zinc thioaluminate (ZnAl2S4) (I-42m, #121)
functional: PET-OMAD, quasi-harmonic to first order, at constant pressure (on a structure that the potential relaxed and DFT didn't)
constant-pressure heat capacity at 300 K from a machine-learning potential: 152.6 J/(mol K)

Pr-Pd-Cd-Zn compound PrPdCd2Zn2 (Amm2, #38)
functional: a learned potential, quasi-harmonic to first order, at constant pressure, on a structure that the potential relaxed and DFT didn't
constant-pressure heat capacity at 300 K from a machine-learning potential: 150.0 J/(mol K)

Y-Rh compound Y3Rh (Pnma, #62)
functional: a learned potential, quasi-harmonic to first order, at constant pressure, on a structure that the potential relaxed and DFT didn't
constant-pressure heat capacity at 300 K from a machine-learning potential: 98.4 J/(mol K)

Co-Ti-Ga compound Co2TiGa (Fm-3m, #225)
functional: a learned potential, quasi-harmonic to first order, at constant pressure, on a structure that the potential relaxed and DFT didn't
constant-pressure heat capacity at 300 K from a machine-learning potential: 92.4 J/(mol K)

Na-Mg-Bi compound Na4MgBi2 (R3m, #160)
functional: PET-OMAD, quasi-harmonic to first order, at constant pressure (on a structure that the potential relaxed and DFT didn't)
constant-pressure heat capacity at 300 K from a machine-learning potential: 179.2 J/(mol K)

Ti2CS (P6_3/mmc, #194)
functional: PET-OMAD, quasi-harmonic to first order, at constant pressure (on a structure that the potential relaxed and DFT didn't)
constant-pressure heat capacity at 300 K from a machine-learning potential: 78.8 J/(mol K)

neodymium europium aluminum oxide NdEuAlO4 (I4mm, #107)
functional: a learned potential, quasi-harmonic to first order, at constant pressure, on a structure that the potential relaxed and DFT didn't
constant-pressure heat capacity at 300 K from a machine-learning potential: 140.0 J/(mol K)

magnesium titanium iridium boride Mg2TiIr5B2 (P4/mbm, #127)
functional: a learned potential, quasi-harmonic to first order, at constant pressure, on a structure that the potential relaxed and DFT didn't
constant-pressure heat capacity at 300 K from a machine-learning potential: 218 J/(mol K)

Tm-Hg-Cd-Zn compound Tm2Hg4CdZn (P4/mmm, #123)
functional: a learned potential, quasi-harmonic to first order, at constant pressure, on a structure that the potential relaxed and DFT didn't
constant-pressure heat capacity at 300 K from a machine-learning potential: 205.6 J/(mol K)

lutetium yttrium palladium arsenide Lu2YPd3As3 (Amm2, #38)
functional: a learned potential, quasi-harmonic to first order, at constant pressure, on a structure that the potential relaxed and DFT didn't
constant-pressure heat capacity at 300 K from a machine-learning potential: 221.4 J/(mol K)

2H-LiNbS2 (P63/mmc)
functional: PET-OMAD, quasi-harmonic to first order, at constant pressure (on a structure that the potential relaxed and DFT didn't)
constant-pressure heat capacity at 300 K from a machine-learning potential: 87.6 J/(mol K)

HfTi2B4 (Immm)
functional: PET-OMAD, quasi-harmonic to first order, at constant pressure (on a structure that the potential relaxed and DFT didn't)
constant-pressure heat capacity at 300 K from a machine-learning potential: 123.9 J/(mol K)

sodium palladium thallium selenide NaPd3TlSe2 (R-3m, #166)
functional: PET-OMAD, quasi-harmonic to first order, at constant pressure (on a structure that the potential relaxed and DFT didn't)
constant-pressure heat capacity at 300 K from a machine-learning potential: 175.0 J/(mol K)

Sc-Cu compound ScCu2 (Imma, #74)
functional: a learned potential, quasi-harmonic to first order, at constant pressure, on a structure that the potential relaxed and DFT didn't
constant-pressure heat capacity at 300 K from a machine-learning potential: 72.3 J/(mol K)

rock salt barium selenide (BaSe)
functional: a learned potential, quasi-harmonic to first order, at constant pressure, on a structure that the potential relaxed and DFT didn't
constant-pressure heat capacity at 300 K from a machine-learning potential: 49.6 J/(mol K)

Na2AgP (Cmcm)
functional: PET-OMAD, quasi-harmonic to first order, at constant pressure (on a structure that the potential relaxed and DFT didn't)
constant-pressure heat capacity at 300 K from a machine-learning potential: 97.2 J/(mol K)

cerium technetium iron boride CeTcFeB6 (Imm2, #44)
functional: PET-OMat, quasi-harmonic to first order, at constant pressure, on a structure that the potential relaxed and DFT didn't
constant-pressure heat capacity at 300 K from a machine-learning potential: 153.0 J/(mol K)

AlPt2SbO8 (Imm2, #44)
functional: a learned potential, quasi-harmonic to first order, at constant pressure, on a structure that the potential relaxed and DFT didn't
constant-pressure heat capacity at 300 K from a machine-learning potential: 204 J/(mol K)

anti-Th3P4-type La4Sb3
functional: a learned potential, quasi-harmonic to first order, at constant pressure, on a structure that the potential relaxed and DFT didn't
constant-pressure heat capacity at 300 K from a machine-learning potential: 173.6 J/(mol K)

cesium lanthanum copper selenide CsLa2CuSe4 (Cmcm, #63)
functional: a learned potential, quasi-harmonic to first order, at constant pressure, on a structure that the potential relaxed and DFT didn't
constant-pressure heat capacity at 300 K from a machine-learning potential: 197.6 J/(mol K)

NaLaO2 (Fd-3m)
functional: a learned potential, quasi-harmonic to first order, at constant pressure, on a structure that the potential relaxed and DFT didn't
constant-pressure heat capacity at 300 K from a machine-learning potential: 91.6 J/(mol K)

Ir5Zn2GaB2 (P4/mbm)
functional: a learned potential, quasi-harmonic to first order, at constant pressure, on a structure that the potential relaxed and DFT didn't
constant-pressure heat capacity at 300 K from a machine-learning potential: 225 J/(mol K)

Li-Zn compound LiZn12 (I4/mmm, #139)
functional: a learned potential, quasi-harmonic to first order, at constant pressure, on a structure that the potential relaxed and DFT didn't
constant-pressure heat capacity at 300 K from a machine-learning potential: 329 J/(mol K)

yttrium magnesium cobalt germanide Y4MgCo6Ge6 (Im-3m, #229)
functional: PET-OMAD, quasi-harmonic to first order, at constant pressure, on a structure that the potential relaxed and DFT didn't
constant-pressure heat capacity at 300 K from a machine-learning potential: 403 J/(mol K)

lanthanum aluminum arsenide La6Al2As7 (R-3, #148)
functional: PET-OMat, quasi-harmonic to first order, at constant pressure (on a structure that the potential relaxed and DFT didn't)
constant-pressure heat capacity at 300 K from a machine-learning potential: 364 J/(mol K)

Nb5Al3B (P63/mcm)
functional: PET-OMAD, quasi-harmonic to first order, at constant pressure, on a structure that the potential relaxed and DFT didn't
constant-pressure heat capacity at 300 K from a machine-learning potential: 197.1 J/(mol K)

NbO (Pm-3m)
functional: PET-OMAD, quasi-harmonic to first order, at constant pressure (on a structure that the potential relaxed and DFT didn't)
constant-pressure heat capacity at 300 K from a machine-learning potential: 41.2 J/(mol K)
measured: heat capacity = 9.86 cal/(mol K) (298 K)

Ba-Pb compound Ba2Pb (Pnma, #62)
functional: a learned potential, quasi-harmonic to first order, at constant pressure, on a structure that the potential relaxed and DFT didn't
constant-pressure heat capacity at 300 K from a machine-learning potential: 75.0 J/(mol K)

lithium manganese zirconium iodide Li2MnZr2I12 (P-31m, #162)
functional: a learned potential, quasi-harmonic to first order, at constant pressure, on a structure that the potential relaxed and DFT didn't
constant-pressure heat capacity at 300 K from a machine-learning potential: 430 J/(mol K)

yttrium ruthenium silicide YRu2Si2 (I4/mmm, #139)
functional: a learned potential, quasi-harmonic to first order, at constant pressure, on a structure that the potential relaxed and DFT didn't
constant-pressure heat capacity at 300 K from a machine-learning potential: 110.5 J/(mol K)

Li4Pd7Ge6 (Im-3m)
functional: a learned potential, quasi-harmonic to first order, at constant pressure, on a structure that the potential relaxed and DFT didn't
constant-pressure heat capacity at 300 K from a machine-learning potential: 400 J/(mol K)

lutetium palladium arsenide LuPdAs (P6_3/mmc, #194)
functional: a learned potential, quasi-harmonic to first order, at constant pressure, on a structure that the potential relaxed and DFT didn't
constant-pressure heat capacity at 300 K from a machine-learning potential: 73.5 J/(mol K)